DFT results

r2SCAN+U gives the (111) surface plane of sodium bismuth niobium oxide (NaBi2NbO6) [Pa-3] (remark: perhaps lowered by a distortion) a surface energy per unit area of 0.67 J m-2.
DFT-HSE06 predicts that double perovskite strontium aluminum tantalate ((110) in-plane biaxial strain of +1%) has a calculated E_gap of 4.70 eV.
DFT-r2SCAN gives W4Ge3 [C2/m] a mean atomic volume of 19.0 Å³/atom.
DFT-r2SCAN predicts that the (100) surface plane of orthorhombic magnesium germanium nitride (N-terminated, with MgGeN beneath) has a surface energy per unit area of 1.85 J m-2.
r2SCAN+U gives iron indium oxide (Fe2In2O7) [Fd-3m] a phonon free energy F_ph(50 K) of 57 meV/atom, a phonon free energy F_ph(100 K) of 55 meV/atom, a phonon free energy F_ph(200 K) of 44 meV/atom, a phonon free energy F_ph(298 K) of 25 meV/atom, a phonon free energy F_ph(600 K) of -72 meV/atom and a phonon free energy F_ph(1000 K) of -257 meV/atom.
r2SCAN+rVV10 gives sodium manganese titanium telluride (Na2Mn2TiTe6) [C2/m] a mean atomic volume of 28.2 Å³/atom.
DFT-r2SCAN gives francium lutetium selenide (FrLuSe2) [R-3m] a m_e* of 0.42 m₀.
DFT-PBEsol predicts that barium vanadium oxide (BaVO2) [R-3m] (remark: not the ground state) has a lowest q = 0 optical phonon frequency ν_opt (minus sign if imaginary) of 125.7 cm^-1.
DFT-r2SCAN predicts that Sr2BN2Cl [Pnma] has an energy spacing of the two uppermost valence bands of 0.00 eV.
HSE06+SOC gives electrons in NH4Be2(BO3)F2 [R3] a thermopower at 300 K for a doping level of 1e+18 cm⁻³ of -423 μV K⁻¹, a thermopower at 300 K for a doping level of 1e+19 cm⁻³ of -231 μV K⁻¹ and a thermopower at 300 K for a doping level of 1e+20 cm⁻³ of -78 μV K⁻¹.
r2SCAN+rVV10 predicts that potassium sodium indium arsenide (K2NaInAs2) [Ibam] has a bulk-to-shear modulus ratio of 1.72, a longitudinal wave speed c_L of 3.58 km/s, a transverse wave speed c_T of 2.05 km/s, an average elastic wave velocity v_m of 2.27 km/s, a T_D of 221 K and a κ_min of 0.46 W m⁻¹ K⁻¹.
r2SCAN+rVV10 gives a CaCN2(01-12) (R-3m)/PbTe(110) (Fm-3m) stack a work of separation of 0.42 J m-2, a shortest interatomic distance across the interface of 2.60 Å and an interface dipole barrier of -0.58 eV.
DFT-r2SCAN gives the (001) surface of Rb2BaNb2O7 [I4/mmm] a surface energy per unit area of 0.16 J m-2.
DFT-PBEsol predicts that CuZr [Pm-3m] (+4.5% uniaxial strain along [111]) has a mean atomic volume of 17.0 Å³/atom.
DFT-r2SCAN gives lanthanum aluminum oxide (La2AlO4) [P63/mmc] a ρ of 6.00 g/cm³, an energy relative to competing phases of 311 meV/atom, an atomisation energy per atom of 6.45 eV per atom and a DOS at the Fermi level of 0.23 per eV per atom.
DFT-r2SCAN gives the (111) surface plane of CaB4 (calcium tetraboride) [P4/mbm] a work function Φ of 3.34 eV.
r2SCAN+rVV10 predicts that CdAl4S7 [Pmn21] has an effective electron mass in the a direction of 0.39 m₀, a conduction-band effective mass along b of 0.42 m₀ and an electron mass parallel to the c-axis of 0.71 m₀.
r2SCAN+rVV10 gives intermetallic Fr2NaInBi2 [Ibam] a principal component of the electric field gradient at the francium site of -7.82 ×10²¹ V/m², a Fr quadrupolar asymmetry parameter η_Q of 0.24, a principal component of the electric field gradient at the sodium site of 0.69 ×10²¹ V/m², a Na quadrupolar asymmetry parameter η_Q of 0.22, an absolute value of the nuclear quadrupole coupling constant of sodium of 1.73 MHz and a max. NQR freq. (Na) of 0.873 MHz.
r2SCAN with HSE06's shift predicts that Ta0.91W0.09O2.545 glass (remark: a learned potential made the glass) has a calculated band gap energy by the Tauc method of 4.427 eV and a refractive index at 633 nm of 2.078.
r2SCAN+U predicts that CuCo2(PO4)2 [P-1] has a phonon free energy F_ph(50 K) of 87 meV/atom, a phonon free energy F_ph(100 K) of 85 meV/atom, a phonon free energy F_ph(200 K) of 78 meV/atom, a phonon free energy F_ph(298 K) of 64 meV/atom, a phonon free energy F_ph(600 K) of -11 meV/atom and a phonon free energy F_ph(1000 K) of -163 meV/atom.
r2SCAN+rVV10 with HSE06 band edges predicts that monolayer MoSTe stacked on monolayer MoxW1−xSe2 (x = 0.25) (remark: this method failed a lab check: barrier for holes) has an E_v(bottom layer) - E_v(top layer) of -0.520 eV.
DFT-r2SCAN predicts that the (111) surface plane of intermetallic CaFe4Al8 [I4/mmm] has a surface energy per unit area of 1.65 J m-2.
r2SCAN+rVV10 gives Al0.67La0.33OxNy glass (N/(N+O) = 0.38) (remark: a learned potential made the glass) an isochoric specific heat capacity from harmonic phonons at 100 K of 0.180 J g⁻¹ K⁻¹, an isochoric specific heat capacity from harmonic phonons at 150 K of 0.280 J g⁻¹ K⁻¹, an isochoric specific heat capacity from harmonic phonons at 200 K of 0.363 J g⁻¹ K⁻¹, an isochoric specific heat capacity from harmonic phonons at 250 K of 0.429 J g⁻¹ K⁻¹, an isochoric specific heat capacity from harmonic phonons at 300 K of 0.480 J g⁻¹ K⁻¹ and an isochoric specific heat capacity from harmonic phonons at 400 K of 0.548 J g⁻¹ K⁻¹.
DFT-r2SCAN gives the (101) surface plane of Zn2MoO4(TeO3) [P21] (O-terminated, with OTe, MoO, 2 O, ZnO2 and Zn beneath, from the bulk band edges) a VBM depth below vacuum of 7.77 eV.